formula	symmetry	method	formation energy [eV/atom]	lab value
cerium disilicide (CeSi2)	I4_1/amd, tetragonal	r2SCAN	-0.68	formation enthalpy = -50 kcal/mol (298 K)
CrS2Sb	Pc, monoclinic	r²SCAN+rVV10	-0.70	-
F5HNa6	C2/m, monoclinic	r2SCAN	-2.50	-
Pt3Bi4	C2/m	r2SCAN	-0.26	-
B2 TbTl	-	r2SCAN	-0.47	-
MoV3W2	Cmmm, orthorhombic	r2SCAN	-0.08	-
P2TiW	Imm2, orthorhombic	r2SCAN	-0.88	-
C2H7O8PSr	P2_1/c, monoclinic	r²SCAN+rVV10	-1.50	-